Simulation summary

Within GFN1-xTB (tight binding), Pb4CdTe5 (space group I4/m) is found to have a unit cell volume of 600.0 Å³ and a number of formula units Z of 2.
Within PET-OMat-S+D3(BJ) (machine-learned potential), Li3SbSe3S (space group Cm, #8) is found to have a unit cell volume (16 atoms) of 370.9 Å³ and a volume per atom of 23.18 Å³.
Within DFT-r2SCAN, SrGa2S4 (space group Cccm, #66) is found to have a unit cell volume (28 atoms) of 668.6 Å³ and a volume per atom of 23.88 Å³.
W4GeSi7 (space group P4mm) was studied in rev-vdW-DF2, where its unit cell volume equals 165.9 Å³ and its number of atoms in the cell equals 12.
Within BEEF-vdW, NbMo3Se2Te6 (space group P3m1, #156) is found to have a unit cell volume (12 atoms) of 311.6 Å³ and a volume per atom of 25.96 Å³.
Na2HgSiSe3Te (space group Cm, #8) was studied in PET-MAD-S 1.6 (machine-learned potential), where its unit cell volume equals 447.7 Å³ and its number of atoms in the cell equals 16.
Within rSCAN, HgBaBi (space group P-6m2) is found to have a unit cell volume (3 atoms) of 111.3 Å³.
KMgH2F (space group P4/mmm, #123) was studied in DFT-r2SCAN, where its unit cell volume (5 atoms) equals 63.35 Å³.
lambda-Ta2O5 was studied in DFT-r2SCAN, where its unit cell volume equals 172.6 Å³, its number of formula units Z equals 2 and its volume per atom equals 12.33 Å³.
Within MACE-MPA-0 (machine-learned potential), Ag2Se3 (space group Immm, #71) is found to have a unit cell volume of 229.8 Å³ and a number of atoms in the cell of 10.
Within MACE-MPA-0 (machine-learned potential), W2Mo3Ni (space group Cm, #8) is found to have a unit cell volume of 183.0 Å³, a number of formula units Z of 2 and a volume per atom of 15.25 Å³.
PbCd3Se4 (space group R3m, #160) was studied in DFT-PBE, where its unit cell volume (hexagonal axes) equals 773.9 Å³ and its number of atoms in the cell equals 24.
Within TPSS, Sr3CaO4 (space group Pm-3m, #221) is found to have a unit cell volume of 132.9 Å³ and a number of atoms in the cell of 8.
K3NpV2S6 (space group C2/m) was studied in DFT-r2SCAN, where its unit cell volume (Z = 2) equals 545.3 Å³.
ScGaO3 (space group Pnma, #62) was studied in MACE-MPA-0 (machine-learned potential), where its unit cell volume (Z = 4) equals 207.1 Å³.
ScMoSbO6 (space group P2_12_12, #18) was studied in r2SCAN+rVV10, where its unit cell volume equals 240.3 Å³ and its number of atoms in the cell equals 18.
Within DFT-PBEsol, HfZrO4 (space group P2_1, #4) is found to have a unit cell volume of 133.4 Å³ and a number of atoms in the cell of 12.
LiLaRhSi2 (space group F222, #22) was studied in r2SCAN+SOC, where its unit cell volume (20 atoms) equals 356.9 Å³.
Mg2Si2SbPAs2 (space group C2, #5) was studied in DFT-r2SCAN, where its unit cell volume equals 387.3 Å³ and its number of formula units Z equals 2.
Within PET-OMat-S (machine-learned potential), Hg4Zn6Te5SSe4 (space group Pm, #6) is found to have a unit cell volume of 578.8 Å³ and a number of formula units Z of 1.
Within DFT-PBEsol, LaRu3Si2 (space group P6/mmm, #191) is found to have a unit cell volume (6 atoms) of 97.93 Å³.
Within OFR2, TiAl (space group P4/mmm) is found to have a unit cell volume of 98.51 Å³ and a number of atoms in the cell of 6.
Within HSEsol, Lu6TeO12 (space group R-3) is found to have a unit cell volume (hexagonal axes) of 717.5 Å³ and a number of atoms in the cell of 57.
Within r2SCAN+rVV10, C12H9CdCl2N3 (space group P-1) is found to have a unit cell volume of 585.9 Å³ and a number of formula units Z of 2.